Ge4Si5C3 (P3m1); r2SCAN; density of states N(E) averaged over approximately E_F ± 0.4 eV 0.101 states/eV per atom